Compound  Symmetry  Case  Method  Remark  Result
orthorhombic MgCu2Tl3F9  Pmm2, #25  -  r²SCAN+U  -  magnitude of the spin contribution to the copper magnetic moment in the presence of SOC 0.82 Bohr magnetons
monoclinic FeSc2Ge2  C2/m, #12  -  r²SCAN  -  elastic stiffness constant C11 177 GPa; elastic stiffness constant C12 67.0 GPa; elastic stiffness constant C13 48.1 GPa; elastic stiffness constant C22 190 GPa; elastic stiffness constant C23 64.6 GPa; elastic stiffness constant C33 197 GPa
trigonal TlHgY  P-3m1, #164  -  r²SCAN  -  interband imaginary permittivity ε″ at 0.5 eV 25; interband imaginary permittivity ε″ at 0.75 eV 19; interband imaginary permittivity ε″ at 1 eV 24; interband imaginary permittivity ε″ at 1.25 eV 41; interband imaginary permittivity ε″ at 1.5 eV 43; interband imaginary permittivity ε″ at 2 eV 28
Mn6GeSi  P4/mmm  -  r²SCAN  -  elastic stiffness constant C11 233 GPa; elastic stiffness constant C12 115 GPa; elastic stiffness constant C13 89.8 GPa; elastic stiffness constant C33 205 GPa; elastic stiffness constant C44 108 GPa; elastic stiffness constant C66 150 GPa
monoclinic AmAlBa2O5  P2_1, #4  -  r²SCAN  -  net magnetization 0.47 T
tetragonal AuNbTi  P4/nmm, #129  -  PBEsol  -  heat of formation -0.32 eV atom⁻¹
La2Au4Ga3Si  P-4m2  -  r²SCAN  -  ρ × λ (worst axis) 26.0 ×10⁻¹⁶ Ω m²
triclinic IrAuF6  P-1, #2  -  r²SCAN+rVV10  -  Curie temperature (Tc) 105 K; mean-field estimate of the ordering temperature 144 K; Weiss constant θ 139 K; magnon bandwidth W 146 meV; spin-wave exchange stiffness D 189 meV Å²; exchange stiffness coefficient 1.4 pJ/m
orthorhombic In4AgCa  Cmcm, #63  (100)-oriented surface  r²SCAN  -  WF 4.02 eV
orthorhombic CoNb2Si2  Immm, #71  -  r²SCAN  -  4d-projected electron count per Nb site in the occupied bands 4.4; Nb 4d-band center vs. EF (occupied states) -2.61 eV; 3d-projected electron count per Co site in the occupied bands 8.0; Co 3d-band center vs. EF (occupied states) -2.06 eV; 3p-projected electron count per Si site in the occupied bands 2.8; Si 3p-band center vs. EF (occupied states) -4.27 eV
La4N2Te2S  C2/m  holes  r²SCAN + SOC  The undoped crystal's own electrons and holes change the coefficient by 10 μV/K or more up to 10¹⁹ per cm³ at 900 K, and the second set's often at heavier doping and lower temperature too. Those values hang on the gap, and on giving electrons and holes the same relaxation time. r2SCAN usually makes a gap too narrow. HSE06 gives these bands a gap of 1.10 eV  highest power factor normalised by the relaxation time at 300 K with a Seebeck coefficient of magnitude no less than 100 microvolts per K 5.1 ×10¹⁰ W/(m K² s)
monoclinic Al11PtMg17  Cm, #8  -  r²SCAN  -  5d-projected electron count per Pt site in the occupied bands 9.3; Pt 5d-band center vs. EF (occupied states) -3.90 eV; 3p-projected electron count per Al site in the occupied bands 3.1; Al 3p-band center vs. EF (occupied states) -3.21 eV
Cs2LiScCl6  R-3m  Cl vacancy, site 18h at 0.16 0.84 0.46  r²SCAN+rVV10 with HSE06 band edges  -  (0/1+) charge transition level above the VBM 4.58 eV; (0/1+) charge transition level below the CBM 0.84 eV
monoclinic Al4Ni13Sb2Si2O28  C2/m, #12  -  r²SCAN+U  -  electric field gradient Vzz at Al 1.89 ×10²¹ V/m²; EFG asymmetry parameter η at the Al site 0.10; abs(CQ) for Al 6.68 MHz; position of the highest-frequency peak in the aluminum NQR spectrum 2.00 MHz; electric field gradient Vzz at Sb -6.39 ×10²¹ V/m²; EFG asymmetry parameter η at the Sb site 0.87
orthorhombic ordered Hg0.5Cd0.5Te  Pmn2_1, #31  Hg-on-Cd antisite defect, growth conditions giving the lowest defect formation energy  r²SCAN+rVV10 with HSE06 band edges  -  formation energy at the VBM for charge state +2 0.82 eV; formation energy at the VBM for charge state 0 0.01 eV
triclinic TiCrIn2F8  P-1, #2  -  r²SCAN+U+rVV10  -  phonon cutoff frequency 629 cm-1; highest LO phonon frequency at Γ 627 cm-1; ⟨ωph⟩ 251 cm-1; Debye temperature from the mean phonon frequency 482 K; widest phononic band gap 0 cm-1; vibrational energy at 0 K 46.7 meV atom⁻¹